DFT results

Crystal; Space group; System; Functional; Result
Heusler Ru2TiSn; -; -; r²SCAN; valence-band separation Ev1 − Ev2 0.00 eV
Sr4SbAsO; I4mm; -; r2SCAN with spin–orbit coupling; 900 K thermoelectric power (TEP) without doping -304 uV/K
LiBe2BO4; No. 7; -; HSE; calculated energy band gap 9.29 eV
La2ScMgO; P4/mmm; neutral La vacancy, La-rich; r²SCAN; formation enthalpy 1.70 eV
PbCuF5; No. 15; -; r²SCAN; "shortest Cu–F distance 1.87 Å; shortest Pb–F distance 2.32 Å"
Ag2Ga2Bi; I4/mmm; -; r²SCAN; "6s-projected electron count per Bi site in the occupied bands 1.9; Bi 6s-band center vs. EF (occupied states) -10.81 eV; 6p-projected electron count per Bi site in the occupied bands 3.3; Bi 6p-band center vs. EF (occupied states) -2.73 eV"
V2NiRh5; No. 139; -; r2SCAN with spin–orbit coupling; spin magnetization 0.09 T
RbLiMgSe2; No. 12; -; r2SCAN+rVV10; "b-axis electron effective mass 0.26 m₀; effective mass of electrons at an angle of 7° to [101] 0.29 m₀; effective mass of electrons at an angle of 11° to [10−1] 0.32 m₀"